| compound | symmetry | theory | remark | result |
|---|---|---|---|---|
| As2 In3 Sb1 | Cmc2_1, #36 | r2SCAN+rVV10 | - | unit-cell volume (Z = 4) 723.6 Å³ |
| Cr2As | Fm-3m | HSE | not the ground state; doubtful | unit-cell volume (Z = 4) 240.1 Å³; volume per atom 20.01 Å³ |
| monoclinic NiP2 | C2/c, #15 | HSE | - | unit cell volume 176.0 Å³; number of formula units Z 4 |
| Ba4 O10 Zr3 | I4/mmm, #139 | r2SCAN+rVV10 | - | unit-cell volume 529.7 Å³; number of atoms in the cell 34; volume per atom 15.58 Å³ |
| Ag2 Co1 Cu1 | Ama2, #40 | EAM (force field) | - | unit cell volume 233.3 Å³; number of atoms in the cell 16 |
| Ga1 Sn1 | Cmcm, #63 | r²SCAN | - | conventional cell volume 185.7 Å³; number of formula units Z 4 |
| Hg2 S1 Se2 Tl6 | C2/m, #12 | r2SCAN+rVV10 | - | unit cell volume (22 atoms) 675.4 Å³ |
| F2 Fe1 | P4_2/mnm, #136 | GGA-PBEsol | - | cell volume 71.01 Å³; number of atoms in the cell 6; volume per atom 11.84 Å³ |
| Li4GeO4 | Cmcm | LDA | - | cell volume (Z = 4) 334.9 Å³; volume per atom 9.304 Å³ |
| Cs1 O8 Sb3 | P-3m1, #164 | r²SCAN | - | unit cell volume (Z = 1) 223.9 Å³ |
| V2Fe3Sn3 | Pmmm | SevenNet-0 (machine-learned potential) | - | unit cell volume (Z = 1) 122.5 Å³ |
| Al2 Mg1 S2 Se1 Te1 | P1, #1 | GGA-PBEsol | - | cell volume V 174.9 Å³; number of atoms in the cell 7 |
| SrAuBi | P63mc | r²SCAN | - | volume of the unit cell 368.2 Å³; number of formula units Z 4 |
| Ag1 Cd1 Cu1 Si1 Te4 | I-4, #82 | HSE06+D3 | - | cell volume 452.3 Å³; number of formula units Z 2 |
| GaGe2As | Pmn21 | r²SCAN | - | unit cell volume 183.0 Å³; number of atoms in the cell 8 |
| Pb2 S4 Sn1 Zn1 | R-3m, #166 | r²SCAN | - | unit cell volume (hexagonal axes, 24 atoms) 558.7 Å³; volume per atom 23.28 Å³ |
| Na1 O4 Rh2 | Pmmn, #59 | r²SCAN | - | cell volume (Z = 4) 355.3 Å³; volume per atom 12.69 Å³ |
| Co2 Cr1 N1 Pd1 | P4/mmm, #123 | BEEF-vdW | - | volume of the conventional unit cell 56.94 Å³; number of atoms in the cell 5; volume per atom 11.39 Å³ |
| SnGe | Fm-3m | LAK | - | cell volume 202.7 Å³; number of atoms in the cell 8 |
| Mg2AlTaO6 | Fm-3m | MACE-MPA-0 (machine-learned potential) | - | volume of the unit cell 445.1 Å³; number of atoms in the cell 40; volume per atom 11.13 Å³ |
| In2 Li2 Zn1 | R-3m, #166 | r²SCAN | - | unit-cell volume (hexagonal axes, Z = 3) 281.2 Å³ |
| Co1 Ni3 | P6_3/mmc, #194 | r²SCAN | - | conventional cell volume 84.73 Å³; number of formula units Z 2 |
| ilmenite CdSnO3 | - | GGA-PBEsol | - | conventional cell volume (hexagonal axes, 30 atoms) 387.7 Å³ |
| AlB2-type MgB2 | P6/mmm | LDA | - | unit cell volume (3 atoms) 27.54 Å³ |